DFT results

Formula	Space group	Method	Remark	Mixing energy relative to PbSnSe₂ and PbSnS₂ in the R3m structure [meV per atom]
Pb3Sn3Se2S4	P1	DFT-HSE06	doubtful: it includes the strain energy of another functional's geometry	3.633